Calculated properties

HSE gives orthorhombic GeO (germanous oxide) [Pmn2$_1$] a calculated monolayer energy gap of 3.83 eV.